Simulation summary

crystal  symmetry  functional  magnetic moment per atom [μB/atom]
Sc-Fe-Ga compound Sc4FeGa  No. 2  DFT (r2SCAN)  0.00